DFT results

1. Mg4V2O9 (P-3c1): r2SCAN, quasi-harmonic to first order, at constant pressure, with the electrons' part, if any r2SCAN-calculated heat capacity Cp at room temperature 278 J/(mol K)
2. Mo2ZrN4 (Cc): r2SCAN, quasi-harmonic to first order, at constant pressure, with the electrons' part, if any r2SCAN-calculated heat capacity Cp at room temperature 120.4 J/(mol K)
3. La2CaBaO2F6 (R3m): r2SCAN, quasi-harmonic to first order, at constant pressure, with the electrons' part, if any r2SCAN-calculated heat capacity Cp at room temperature 275 J/(mol K)
4. stannite-type SnHgCu2Te4: r2SCAN, quasi-harmonic to first order, at constant pressure, with the electrons' part, if any r2SCAN-calculated heat capacity Cp at room temperature 196.8 J/(mol K)
5. Sc2AgAsTe2 (R-3m): r2SCAN+rVV10, quasi-harmonic to first order, at constant pressure, with the electrons' part, if any r2SCAN-calculated heat capacity Cp at room temperature 147.6 J/(mol K)
6. PbLa3C (Pm-3m): r2SCAN, quasi-harmonic to first order, at constant pressure, with the electrons' part, if any r2SCAN-calculated heat capacity Cp at room temperature 122.5 J/(mol K)
7. GdNiC2 (Amm2): r2SCAN, quasi-harmonic to first order, at constant pressure, with the electrons' part, if any r2SCAN-calculated heat capacity Cp at room temperature 77.6 J/(mol K)
8. L12 SnNi3: r2SCAN, quasi-harmonic to first order, at constant pressure, with the electrons' part, if any r2SCAN-calculated heat capacity Cp at room temperature 97.2 J/(mol K); vs experimental value: SnNi3 (P63/mmc): heat capacity 23.821 cal/(mol K) (298 K)